DFT results

* LaAlO3 [C2/c]: r2SCAN volume of the unit cell 577.2 Å³, number of formula units Z 8, volume per atom 14.43 Å³